First-principles data

When BaCdZn2F8 in P-1 is calculated with r2SCAN, the electron DOS mass mde is 0.57 m_e, the Nc at 300 K is 1.1e+19 per cm³, the energy of the next conduction band above the lowest one is 2.70 eV, the effective mass (holes) is 8.5 m_e, the hole DOS effective mass is 9.2 m_e and the valence band effective density of states Nv at 300 K is 7e+20 per cm³.

We ran r2SCAN on YRhZn4 in F-43m and found that its electron DOS mass mde is 1.6 m_e, its Nc at 300 K is 4.9e+19 per cm³, its energy of the next conduction band above the lowest one is 0.72 eV, its effective mass (holes) is 0.16 m_e, its hole DOS effective mass is 0.56 m_e and its valence band effective density of states Nv at 300 K is 1.1e+19 per cm³.

We ran r²SCAN+rVV10 on C8H10K4O13 in C2 and found that its electron DOS mass mde is 7.6 m_e, its Nc at 300 K is 5.3e+20 per cm³, its energy of the next conduction band above the lowest one is 0.02 eV, its effective mass (holes) is 8.7 m_e, its hole DOS effective mass is 7.3 m_e and its valence band effective density of states Nv at 300 K is 4.9e+20 per cm³.

We ran r²SCAN+rVV10 on Cs2HgSe2 in Pbam and found that its electron DOS mass mde is 0.56 m_e, its Nc at 300 K is 1.1e+19 per cm³, its energy of the next conduction band above the lowest one is 0.67 eV, its effective mass (holes) is 3.8 m_e, its hole DOS effective mass is 7.4 m_e and its valence band effective density of states Nv at 300 K is 5.1e+20 per cm³.

When Tl3Ge2Br7 in I4/mmm is calculated with r²SCAN+rVV10, the electron DOS mass mde is 0.83 m_e, the Nc at 300 K is 1.9e+19 per cm³, the energy of the next conduction band above the lowest one is 0.00 eV, the effective mass (holes) is 0.13 m_e, the hole DOS effective mass is 0.38 m_e and the valence band effective density of states Nv at 300 K is 5.8e+18 per cm³.

When Al2SnSe4 in I4/m is calculated with r²SCAN+rVV10, the electron DOS mass mde is 0.52 m_e, the Nc at 300 K is 9.3e+18 per cm³, the energy of the next conduction band above the lowest one is 2.32 eV, the effective mass (holes) is 0.89 m_e, the hole DOS effective mass is 4.2 m_e and the valence band effective density of states Nv at 300 K is 2.2e+20 per cm³.

When K2Te2 in P-62m is calculated with r²SCAN+rVV10, the electron DOS mass mde is 1.2 m_e, the Nc at 300 K is 3.3e+19 per cm³, the energy of the next conduction band above the lowest one is 0.02 eV, the effective mass (holes) is 1.2 m_e, the hole DOS effective mass is 2.1 m_e and the valence band effective density of states Nv at 300 K is 7.6e+19 per cm³.

When Cr2TiO8 in C2/c is calculated with r²SCAN+rVV10, the electron DOS mass mde is 8.3 m_e, the Nc at 300 K is 6e+20 per cm³, the energy of the next conduction band above the lowest one is 0.10 eV, the effective mass (holes) is 14 m_e, the hole DOS effective mass is 22 m_e and the valence band effective density of states Nv at 300 K is 2.7e+21 per cm³.

When RbKP3 in Fmmm is calculated with r²SCAN+rVV10, the electron DOS mass mde is 1.1 m_e, the Nc at 300 K is 2.7e+19 per cm³, the energy of the next conduction band above the lowest one is 0.26 eV, the effective mass (holes) is 0.75 m_e, the hole DOS effective mass is 0.77 m_e and the valence band effective density of states Nv at 300 K is 1.7e+19 per cm³.

We ran r2SCAN on AgNbMoO6 in P-31c and found that its electron DOS mass mde is 3.0 m_e, its Nc at 300 K is 1.3e+20 per cm³, its energy of the next conduction band above the lowest one is 0.01 eV, its effective mass (holes) is 1.1 m_e, its hole DOS effective mass is 2.6 m_e and its valence band effective density of states Nv at 300 K is 1e+20 per cm³.

When KH2PO2 in C2/c is calculated with r2SCAN, the electron DOS mass mde is 1.8 m_e, the Nc at 300 K is 5.8e+19 per cm³, the energy of the next conduction band above the lowest one is 0.63 eV, the effective mass (holes) is 4.8 m_e, the hole DOS effective mass is 8.0 m_e and the valence band effective density of states Nv at 300 K is 5.7e+20 per cm³.

We ran r²SCAN+rVV10 on AgPuCl4 in C2/m and found that its electron DOS mass mde is 25 m_e, its Nc at 300 K is 3.1e+21 per cm³, its energy separation to the next conduction band of the same spin is 0.19 eV, its hole DOS effective mass is 32 m_e, its valence band effective density of states Nv at 300 K is 4.5e+21 per cm³ and its energy separation to the next valence band of the same spin is 0.07 eV.

When La2Se2S in Ibam is calculated with r²SCAN+rVV10, the electron DOS mass mde is 0.52 m_e, the Nc at 300 K is 9.3e+18 per cm³, the energy of the next conduction band above the lowest one is 0.99 eV, the effective mass (holes) is 0.84 m_e, the hole DOS effective mass is 4.2 m_e and the valence band effective density of states Nv at 300 K is 2.2e+20 per cm³.

We ran r²SCAN+rVV10 on SrSnSe2 in Cm and found that its electron DOS mass mde is 0.51 m_e, its Nc at 300 K is 9.3e+18 per cm³, its energy of the next conduction band above the lowest one is 0.37 eV, its effective mass (holes) is 0.15 m_e, its hole DOS effective mass is 0.24 m_e and its valence band effective density of states Nv at 300 K is 2.9e+18 per cm³.

When KNa2Pu2O7 in Cmcm is calculated with r2SCAN, the electron DOS mass mde is 3.0 m_e, the Nc at 300 K is 1.3e+20 per cm³, the energy separation to the next conduction band of the same spin is 0.00 eV, the energy separation to the opposite-spin conduction band minimum is 0.76 eV, the effective mass (holes) is 4.5 m_e and the hole DOS effective mass is 4.8 m_e.

When CrSn3(PO4)6 in R3 is calculated with r2SCAN, the electron DOS mass mde is 20 m_e, the Nc at 300 K is 2.3e+21 per cm³, the energy of the next conduction band above the lowest one is 0.01 eV, the effective mass (holes) is 8.2 m_e, the hole DOS effective mass is 15 m_e and the valence band effective density of states Nv at 300 K is 1.4e+21 per cm³.